r2SCAN+DMFT at 600 K, paramagnetic gives ZnMo2O4 (space group Fd-3m) (double counting: following, bands: r2scan, kelvin: 600) a gap of the paramagnet by DMFT of 0.0 eV, a paramagnet's largest lasting local moment along one axis by DMFT of 1.01 μB and a largest instantaneous local moment along one axis by DMFT of 1.97 μB. r2SCAN predicts that Hf3Pt4Bi4 (space group I-42m) has a distance to the next valence band of 0.04 eV.